[r2SCAN meta-GGA] orthorhombic HfTi3N4 in Cmmm: reflectance at 450 nm = 27 %, reflectance at 550 nm = 76 %, reflectance at 633 nm = 86 %, reflectance at 650 nm = 87 %
[r2SCAN meta-GGA] tetragonal HfMn3Co4 in P4/mmm: maximum local magnetic moment = 3.26 Bohr magnetons, μ_0M_s = 1.56 T, spin polarization ratio at the Fermi energy (absolute value) = 66 %, energy of the lowest non-ferromagnetic order relative to the ferromagnetic state = 83 meV per magnetic atom
[r²SCAN+U] monoclinic Ca2NiFeO6 in C2/m: Bader partial charge averaged over Ca sites = 1.61 e, Bader partial charge averaged over Ni sites = 1.51 e, Bader partial charge averaged over Fe sites = 1.98 e, Bader partial charge averaged over O sites = -1.12 e
[r2SCAN meta-GGA] trigonal PtRhSbO6 in P-31c: compression modulus = 210 GPa